{"compound": "EuGe2-type CaSi₂", "method": "PBEsol", "in-plane ρ0 × λ (⊥ c) [10⁻¹⁶ Ω m²]": 26.11, "product of resistivity and electron mean free path along the c direction [10⁻¹⁶ Ω m²]": 46.85}